{"compound": "MgIrSbS3", "space_group": "P21", "method": "r²SCAN+rVV10", "volume of the conventional unit cell (Z = 2) [Å³]": 226.7}
{"compound": "SnNaK3", "space_group": "I-43m", "method": "DFT-r2SCAN", "volume of the conventional unit cell [Å³]": 2261, "number of formula units Z": 8}
{"compound": "O", "space_group": "P3221", "method": "r²SCAN+D3(BJ)", "volume of the conventional unit cell (9 atoms) [Å³]": 107.6}
{"compound": "CdNpBr6", "space_group": "C2/m", "method": "r²SCAN+rVV10", "volume of the conventional unit cell [Å³]": 514.7, "number of atoms in the cell": 16, "volume per atom [Å³]": 32.17}
{"compound": "ZnSn2O2Cl2", "space_group": "C2/m", "method": "DFT-HSE06", "volume of the conventional unit cell (14 atoms) [Å³]": 294.2}
{"compound": "LaMgAl4", "space_group": "F-43m", "method": "OFR2", "volume of the conventional unit cell [Å³]": 490.0, "number of atoms in the cell": 24}
{"compound": "SnAu4Pd5", "space_group": "Cmmm", "method": "DFT-r2SCAN", "volume of the conventional unit cell [Å³]": 328.0, "number of formula units Z": 2}
{"compound": "thallium arsenic selenide", "space_group": "R3m", "method": "PET-OMAD-S (machine-learned potential)", "volume of the conventional unit cell (hexagonal axes, 21 atoms) [Å³]": 583.8}
{"compound": "Pt2Sr3O6", "space_group": "C2/c", "method": "DFT-r2SCAN", "volume of the conventional unit cell (Z = 4) [Å³]": 635.4}
{"compound": "alpha-PbO2-type GeO2", "space_group": "Pbcn", "method": "r²SCAN+U", "volume of the conventional unit cell (12 atoms) [Å³]": 109.6}
{"compound": "Bi5Ti2O12", "space_group": "C2/m", "method": "BEEF-vdW", "volume of the conventional unit cell [Å³]": 557.6, "number of atoms in the cell": 38, "volume per atom [Å³]": 14.67}
{"compound": "AuLa2Te", "space_group": "R-3m", "method": "r²SCAN+rVV10", "volume of the conventional unit cell (hexagonal axes) [Å³]": 384.8, "number of atoms in the cell": 12, "volume per atom [Å³]": 32.07}